Calculated properties

orthorhombic TlI (010)/hexagonal MoTe2 (0001) interface
functional: r²SCAN+rVV10 with HSE06 band edges
valence band step from MoTe2 to TlI: -0.199 eV
conduction band step from MoTe2 to TlI: 0.843 eV

lanthanum orthoantimonate in P21/c, #14, absolute temperature 600 K
functional: r2SCAN meta-GGA
lattice thermal conductivity along the a axis within a single 100 nm grain: 1.5 W/mK
κL along b in a single 100 nm grain: 1.5 W/mK
κL along c in a single 100 nm grain: 1.2 W/mK

KTa5O13 in Pbcm
functional: HSE06 hybrid DFT
calculated bandgap: 4.8 eV

Ti2O9P2 in C2/m, #12
functional: r2SCAN meta-GGA
C11: 180 GPa
C12: 89.9 GPa
C13: 21.3 GPa
C22: 408 GPa
C23: 68.1 GPa
C33: 146 GPa

PaRb3S8 in I-42m, #121
functional: r²SCAN+rVV10
electron effective mass in the ab plane: 11 mₑ
electron effective mass along c: 14 mₑ

Ba5Ir2O10 in C2221
functional: r2SCAN meta-GGA
electron mass parallel to the a-axis: 10 mₑ
me* along b: 13 mₑ
electron effective mass along c: 20 mₑ

LaCuO3 in Pbcm, (010) surface, 19.0 Å film
functional: vdW-DF3-opt1
VBM depth below vacuum: 5.0 eV

TiRhCoCd in F-43m
functional: DFT (PBEsol)
ρ: 9.448 g/cm3
average nearest-neighbor distance: 2.639 Å
cell parameter a: 6.095 Å
⟨dNN⟩ (Cd site, 8-fold coordination): 2.639 Å

Ga4Mn3LaO12 in Im-3, #204
functional: r²SCAN+U
remark: without LO-TO splitting
ω_max(Γ): 644 1/cm

EuLiCs2Cl6 in Fm-3m, #225
functional: r²SCAN+rVV10
Cl-site field-gradient asymmetry parameter: 0.17
Cl NQCC (absolute value): 8.36 MHz
highest ν_NQR(Cl): 4.20 MHz

Sr2FeCuO4 in C2/m, at 3 GPa
functional: HSE06 hybrid DFT
magnetic moment: 0.0 Bohr magnetons per atom

AgInS2 in Pna21, interstitial H
functional: DD-RSH-CAM
(+/0) charge transition level above the VBM: 2.09 eV
(+/0) charge transition level below the CBM: 0.02 eV

CsCO2N6 in P21/c, #14
functional: r2SCAN meta-GGA
2p orbital population per N atom (occupied states): 2.9
normalized first moment of the occupied N 2p projected density of states about the VBM: -4.38 eV

Mg2CoF6 in R3
functional: r²SCAN+U and HSE06
ε_inf: 1.99
ε_ion: 2.79
index of refraction: 1.41
linear birefringence: 0.019
sub-bandgap reflectance: 0.029
clamped-ion polarisability: 6.40 Å³ per formula unit

ZnCu2Si in R3m, #160
functional: r2SCAN meta-GGA
absorptive part of the interband relative permittivity at 0.5 eV: 110
absorptive part of the interband relative permittivity at 0.75 eV: 68
absorptive part of the interband relative permittivity at 1 eV: 57
absorptive part of the interband relative permittivity at 1.25 eV: 48
absorptive part of the interband relative permittivity at 1.5 eV: 30
absorptive part of the interband relative permittivity at 2 eV: 21

TlCeP2Se6 in P21/c
functional: r²SCAN+rVV10 shifted to the HSE06 gap
n (E ∥ b, λ = 589 nm): 2.62
refractive index n at 7° from [100] (λ = 589 nm): 2.62
refractive index approximately perpendicular to (001) at a wavelength of 589 nm: 2.76